| Formula | Symmetry | Functional | Result |
|---|---|---|---|
| cubic tungsten(VI) oxide | - | vdW-DF-C09 | unit cell volume 55.52 Å³; number of formula units Z 1; volume per atom 13.88 Å³ |
| ZrO2 | P42/nmc | PBEsol+U | cell volume 66.53 Å³; number of formula units Z 2 |
| IrSeSn | P21/c, no. 14 | r2SCAN+rVV10 | cell volume 242.3 Å³; number of atoms in the cell 12 |
| Br4GePb | C2, no. 5 | rVV10 | unit cell volume 396.2 Å³; number of formula units Z 2 |